{"compound": "BaPd9Ge2", "space_group": "I41/amd", "method": "DFT (r2SCAN)", "reflectivity at 450 nm [%]": 58, "reflectivity at 550 nm [%]": 59, "reflectivity at 633 nm [%]": 60, "reflectivity at 650 nm [%]": 60}